Computed values

When Zr2Ta3C5 (I4/mmm) is calculated with DFT (PBEsol), the unit cell volume (Z = 2) is 231.7 Å³ and the volume per atom is 11.58 Å³.
When CsSn2 (P-3m1) is calculated with DFT (PBE), the unit cell volume is 130.1 Å³ and the number of atoms in the cell is 3.
When LuScCS (#160) is calculated with HSE12s, the unit cell volume (hexagonal axes, 12 atoms) is 196.5 Å³ and the volume per atom is 16.38 Å³.
We ran DFT (PBE) on TaRuCoTi (P4mm) and found that its unit cell volume (4 atoms) is 58.61 Å³.
When BAlP2 (#115) is calculated with r2SCAN meta-GGA, the unit cell volume (Z = 1) is 63.55 Å³ and the volume per atom is 15.89 Å³.
We ran PBEsol+D3 on IBr (Cmcm) (remark: doubtful: it relaxed to a cell whose proportions differ from the given one's by over 8%) and found that its unit cell volume (8 atoms) is 253.2 Å³.
When Ga2AlPAs2 (P3m1) is calculated with DFT (PBEsol), the unit cell volume is 131.4 Å³ and the number of atoms in the cell is 6.
We ran r2SCAN meta-GGA on Y3BiO7 (#63) and found that its unit cell volume is 608.1 Å³ and its number of formula units Z is 4.
We ran r2SCAN meta-GGA on BaAlGe5O2N7 (#1) and found that its unit cell volume (16 atoms) is 223.0 Å³ and its volume per atom is 13.94 Å³.
When TiReSe4 (#187) is calculated with rev-vdW-DF2, the unit cell volume (Z = 1) is 126.5 Å³.
We ran DFT-LDA on zinc blende CdTe (#216) and found that its unit cell volume (8 atoms) is 263.6 Å³ and its volume per atom is 32.95 Å³.
We ran PET-OMat-S (machine-learned potential) on InAuPdSn (#216) and found that its unit cell volume is 329.9 Å³, its number of atoms in the cell is 16 and its volume per atom is 20.62 Å³.